Simulation summary

According to HSE12s, Mo2P3 (P-6m2) has a volume of 15.1 Å³ per atom.
At the r2SCAN+U level, CuK$_{3}$O$_{3}$ (No. 2) shows a volume of 17.0 Å³ per atom.